DFT results

* BaEr2S4 (space group Pnma): r2SCAN meta-GGA electron–LO-phonon coupling constant αe 1.59, stabilisation energy of the electron polaron 58 meV, electron polaron mass 0.67 m0, hole Fröhlich parameter αh 2.33, Eb (hole polaron) 87 meV, polaronic hole mass 1.8 m0
* C₂₄H₃₂CuN₄O₆ (111) surface (space group No. 2), H-terminated, with a half-occupied layer of H, C (out of CH), C (out of CH), H, a half-occupied layer of C, C, H, H (out of CH), H (out of CH), C, CO, a half-occupied layer of H and C₂H₃ON beneath, from the bulk band edges: r2SCAN+rVV10 surface ionization potential 5.42 eV
* hcp cobalt: revPBE+D3 magnetization M 1.59 μ_B/atom; vs expt.: saturation moment per atom = 1.7 μB (bulk)
* cubic ZnS (111)B on a ThS₂ (001) substrate, coincidence cell 2: r2SCAN+rVV10 work per unit area to separate the interface into two free surfaces 1.13 J/m2, smallest cross-interface atomic separation 2.25 Å, interface dipole 0.327 eV